Task: estimate the PET-OMAD-S (machine-learned potential) result for Na4MgAg (space group I422, #97).
Answer: volume of the unit cell 347.7 Å³ and number of formula units Z 2

Task: estimate the r2SCAN+rVV10 result for CaSc2I6 (space group P312, #149).
Answer: volume of the unit cell 328.4 Å³ and number of atoms in the cell 9

Task: estimate the r2SCAN result for RaMg2S3 (space group Immm).
Answer: volume of the unit cell (Z = 2) 287.0 Å³ and volume per atom 23.92 Å³

Q: What does LDA give for TiTe2 (space group C2/m, #12)?
A: The volume of the unit cell (Z = 2) is 152.3 Å³.